Calculated properties

r2SCAN meta-GGA gives α-cadmium sulphate (temperature: 300 K) a C$_V$/V of 2.27 MJ/(m³ K).
r2SCAN meta-GGA gives SrBa$_2$B$_6$O$_{12}$ in #167 (temperature: 300 K) a C$_V$/V of 1.90 MJ/(m³ K).
r2SCAN meta-GGA predicts that tetragonal YC2 in I4/mmm (at 300 K) has a C$_V$/V of 2.22 MJ/(m³ K).
r2SCAN meta-GGA gives nickel hydrogencyanamide (NiC$_2$N$_4$H$_2$) in #58 (temperature: 300 K) a C$_V$/V of 2.31 MJ/(m³ K).
r2SCAN meta-GGA predicts that CaO$_3$ in #41 (temperature: 300 K) has a C$_V$/V of 2.63 MJ/(m³ K).
r²SCAN+U gives RbMo(SO4)2 in P-3 (at 300 K) a C$_V$/V of 1.86 MJ/(m³ K).
r2SCAN meta-GGA predicts that magnesium cyanamide (MgCN$_2$) in #122 (temperature: 300 K) has a C$_V$/V of 1.91 MJ/(m³ K).
r2SCAN meta-GGA predicts that barium sulfate (BaSO$_4$) in #62 (temperature: 300 K) has a C$_V$/V of 1.93 MJ/(m³ K).